{"formula": "ZrPtGe(001)/YNbO₄(22-1) Schottky contact", "xc": "r2SCAN+rVV10 with HSE06 band edges", "remark": "this method failed a lab check: a barrier's change between two metals on one substrate", "electron injection barrier [eV]": 0.773, "hole injection barrier [eV]": 4.41}
{"formula": "Ir₄FeMn₃", "sg": "Pmmm, orthorhombic", "xc": "r2SCAN", "net magnetization [μB per atom]": 0.06}
{"formula": "junction between PbHf₀.₂₅Ti₀.₇₅O₃ and KTa₀.₅Sb₀.₅O₃, coherently strained to (001)-oriented BaHf₀.₂₅Ti₀.₇₅O₃", "xc": "a dielectric-dependent hybrid + spin-orbit coupling", "valence band lineup (PbHf₀.₂₅Ti₀.₇₅O₃ measured from KTa₀.₅Sb₀.₅O₃) [eV]": 1.30, "calculated band gap E_g of PbHf₀.₂₅Ti₀.₇₅O₃ [eV]": 2.48, "calculated band gap E_g of KTa₀.₅Sb₀.₅O₃ [eV]": 4.60}
{"formula": "MgMn₂P₂O₈", "sg": "P1, triclinic", "xc": "r2SCAN+U", "cell volume per atom [Å^3/atom]": 12.7}